First-principles data

1. AgCrO3F (C2/m): r2SCAN single-crystal elastic constant C11 17.3 GPa, single-crystal elastic constant C12 13.2 GPa, single-crystal elastic constant C13 11.8 GPa, single-crystal elastic constant C22 26.5 GPa, single-crystal elastic constant C23 12.6 GPa, single-crystal elastic constant C33 34.8 GPa
2. VCr5Rh6 (Immm): r2SCAN n(V 3d) per atom summed over filled states 3.8, occupied V 3d band centre relative to E_F -2.51 eV, n(Cr 3d) per atom summed over filled states 4.9, occupied Cr 3d band centre relative to E_F -1.99 eV, n(Rh 4d) per atom summed over filled states 8.3, occupied Rh 4d band centre relative to E_F -2.98 eV